Computed values

| crystal | space group | theory | result |
|---|---|---|---|
| PtCo₃Al₄ | #123 | PET-OMat-S (machine-learned potential) | conventional cell volume (8 atoms) 99.09 Å³ |
| Ce₄PSe₃ | #65 | r²SCAN+rVV10 | volume of the unit cell (Z = 2) 429.9 Å³ |
| W3Mn | Fm-3m | DFT (PBEsol) | volume of the conventional unit cell (16 atoms) 232.0 Å³; volume per atom 14.50 Å³ |
| cooperite (platinous sulfide) | - | DFT (PBEsol) | volume of the conventional unit cell (4 atoms) 73.22 Å³ |
| CaNiSi₃ | #107 | r2SCAN meta-GGA | volume of the unit cell 159.3 Å³; number of formula units Z 2 |
| Zr₃Ni₂Cu | #65 | SevenNet-l3i5 (machine-learned potential) | cell volume 202.0 Å³; number of formula units Z 2; volume per atom 16.83 Å³ |
| Lu₄O | #221 | OFR2 | unit cell volume 107.1 Å³; number of formula units Z 1 |
| Ba₂LaGaSe₅ | #2 | r²SCAN+rVV10 | unit cell volume (Z = 2) 547.7 Å³ |